{"formula": "Tm2Mn3Si5", "sg": "P4/mnc", "case": "(101) surface plane, top layer Tm2Si2, then 2 Si", "xc": "r2SCAN", "work function Φ [eV]": 3.7}
{"formula": "PtCu6", "sg": "R-3m", "case": "(10-11) surface plane, 6.9 Å film", "xc": "HSE06", "work function Φ [eV]": 4.3}
{"formula": "TaGa2Al", "case": "(100) thin film, about 11 Å thick ({110} on the underlying tetragonal axes)", "xc": "N12", "work function Φ [eV]": 4.0}
{"formula": "LaNi2P2", "sg": "I4/mmm", "case": "(101) surface, no spin", "xc": "r2SCAN", "work function Φ [eV]": 4.5}
{"formula": "La4PtTe2S", "sg": "P2/m", "case": "(10-1) surface plane, top layer La, then PtTe", "xc": "r2SCAN+rVV10", "work function Φ [eV]": 3.3}
{"formula": "CoRhIn2", "sg": "Fm-3m", "case": "(210) surface plane", "xc": "r2SCAN", "work function Φ [eV]": 4.3}
{"formula": "YCu4In", "sg": "F-43m", "case": "(110) surface plane, top layer YCu2In, then 2 Cu", "xc": "r2SCAN", "work function Φ [eV]": 3.8}
{"formula": "Co3Pt5", "sg": "P4/mmm", "case": "(001) surface plane, top layer Pt, then Co, Pt and Pt", "xc": "r2SCAN", "work function Φ [eV]": 5.2}
{"formula": "Cr3Si-type Nb3Rh", "case": "(111) surface plane, top layer half a plane of Rh, then 3 Nb", "xc": "r2SCAN", "work function Φ [eV]": 3.8}
{"formula": "Ti2VIn", "sg": "P4/mmm", "case": "(101) surface plane, top layer half a plane of V, then Ti", "xc": "r2SCAN", "work function Φ [eV]": 3.7}
{"formula": "TaRhAl2", "sg": "P4/mmm", "case": "(110) surface plane, 12.4 Å film", "xc": "HSEsol", "work function Φ [eV]": 4.5}
{"formula": "Y3ScAl4", "sg": "P4/mmm", "case": "(101) surface plane, top layer half a plane of Sc, then Al", "xc": "r2SCAN", "work function Φ [eV]": 3.4}
{"formula": "Gd2RhIr", "sg": "Fm-3m", "case": "(111) surface", "xc": "r2SCAN", "work function Φ [eV]": 3.2}
{"formula": "LaYAg2Sn2", "sg": "P3m1", "case": "(10-12) surface plane, top layer Ag, then Sn", "xc": "r2SCAN", "work function Φ [eV]": 3.6}
{"formula": "Mg4Pd2GaAl", "sg": "P-6m2", "case": "(11-20) surface, 8.8 Å film", "xc": "r2SCAN", "work function Φ [eV]": 4.2}
{"formula": "HfIrSn", "sg": "P-62m", "case": "(10-10) surface plane, top layer Hf, then Ir", "xc": "r2SCAN", "work function Φ [eV]": 4.1}